Calculated properties

TaMn2Co3 (Cmmm)
functional: r2SCAN+SOC
spin part of the magnetisation: 1.53 T

Gd3Mg3Hg2Zn (P-62m)
functional: r2SCAN
plasma frequency: 2.46 eV
Fermi velocity v_F (rms): 3.17 ×10⁵ m/s
ρ_0 × λ: 30.8 ×10⁻¹⁶ Ω m²
smallest intraband plasma frequency: 1.84 eV
ħω_p (max): 3.38 eV
best-axis ρλ: 18.5 ×10⁻¹⁶ Ω m²

alpha-Si3N4 (P31c), Sn on Si's site, site 6c at 0.08 0.51 0
functional: r2SCAN with HSE06 band edges
E(0/2-) - E_VBM: 4.48 eV
E_CBM - E(0/2-): 1.65 eV

RbLiOsCl6 (P312)
functional: r2SCAN+rVV10 shifted to the HSE06 gap
calculated absorption onset relative to the band gap: 0.05 eV
lowest photon energy with direct absorption coefficient α_dir ≥ 10 μm⁻¹: 1.62 eV
direct optical absorption coefficient α at λ = 589 nm: 0.00 per μm
theoretical maximum power conversion efficiency of a 0.5 μm thick solar cell from direct absorption: 12.6 %